Computed values

We ran PBE+D3 on rhombohedral Al₂Mg₃O₆ in R3m and found that its volume of the unit cell (hexagonal axes) is 354.3 Å³ and its number of formula units Z is 3.
We ran PBEsol on BAlNSb in Pmm2 and found that its volume of the unit cell is 57.84 Å³, its number of atoms in the cell is 4 and its volume per atom is 14.46 Å³.
When triclinic Cd₂SiGePAs₃ in P1 is calculated with rSCAN, the volume of the unit cell is 191.2 Å³, the number of atoms in the cell is 8 and the volume per atom is 23.90 Å³.
When cubic SiO₂ in I-43m is calculated with PBE, the volume of the unit cell is 694.4 Å³, the number of formula units Z is 12 and the volume per atom is 19.29 Å³.
When hexagonal GaNiHf in P-62m is calculated with r2SCAN, the volume of the unit cell (Z = 3) is 135.8 Å³.
We ran MACE-MPA-0 (machine-learned potential) on MnHgTe2 in P-4m2 (remark: not the ground state) and found that its volume of the unit cell is 139.2 Å³ and its number of formula units Z is 1.
We ran PET-OMat-S (machine-learned potential) on rhombohedral Ti₄CN₃ in R-3m and found that its volume of the unit cell (hexagonal axes) is 234.3 Å³ and its number of atoms in the cell is 24.
When orthorhombic VOF in Pnma is calculated with MACE-MPA-0 (machine-learned potential), the volume of the unit cell is 123.2 Å³, the number of atoms in the cell is 12 and the volume per atom is 10.26 Å³.
When A15 Mo3Sn in Pm-3n is calculated with PBEsol, the volume of the unit cell (8 atoms) is 129.7 Å³.
We ran r2SCAN on tetragonal Co₂YB₂ in I4/mmm and found that its volume of the unit cell (10 atoms) is 117.5 Å³ and its volume per atom is 11.75 Å³.
When tetragonal InAsS₄ in I-4 is calculated with TM, the volume of the unit cell (Z = 2) is 299.0 Å³ and the volume per atom is 24.91 Å³.
We ran vdW-DF2 on monoclinic Zn₂BeMgTe₄ in Pm and found that its volume of the unit cell is 247.5 Å³ and its number of atoms in the cell is 8.
We ran r2SCAN on trigonal TiTa₃N₂ in P3m1 and found that its volume of the unit cell is 78.43 Å³ and its number of atoms in the cell is 6.
We ran PET-OMat-S (machine-learned potential) on tetragonal Al₂NiCo in P4/mmm and found that its volume of the unit cell is 47.36 Å³ and its number of formula units Z is 1.
We ran r2SCAN on orthorhombic NbTi₂W₆Ta₃ in Immm and found that its volume of the unit cell is 396.4 Å³, its number of formula units Z is 2 and its volume per atom is 16.52 Å³.
When rhombohedral Cu₂Bi₃Sb₃O₁₄ in R-3m is calculated with r2SCAN, the volume of the unit cell (hexagonal axes, Z = 3) is 838.2 Å³.